{"formula": "Sc12Co6Al intermetallic", "sg": "Im-3", "xc": "r2SCAN meta-GGA", "magnetic moment per formula unit [μB]": 0.91}
{"formula": "TbReCo intermetallic", "sg": "Imma", "xc": "r2SCAN meta-GGA", "remark": "4f moments left out", "magnetic moment per formula unit [μB]": 0.00}
{"formula": "lithium neptunium tin selenide Li3NpSn2Se6", "sg": "C2/m", "xc": "r2SCAN meta-GGA", "magnetic moment per formula unit [μB]": 0.00}
{"formula": "bismuth aluminum iodide Bi4Al3I13", "sg": "Pm", "xc": "r²SCAN+D4", "magnetic moment per formula unit [μB]": 0.00}
{"formula": "NaVSi2O6", "sg": "C2/c", "xc": "HSE06 hybrid DFT", "remark": "in its own antiferromagnetic order", "magnetic moment per formula unit [μB]": 0.00}
{"formula": "sodium copper oxide NaCuO", "sg": "I4/mmm", "xc": "r2SCAN meta-GGA", "magnetic moment per formula unit [μB]": 0.00}
{"formula": "RuO2", "sg": "Pa-3", "xc": "r²SCAN+D4", "remark": "in its own antiferromagnetic order", "magnetic moment per formula unit [μB]": 0.00}
{"formula": "Sc2O3 (scandia)", "sg": "R-3c", "xc": "r2SCAN meta-GGA", "magnetic moment per formula unit [μB]": 0.00}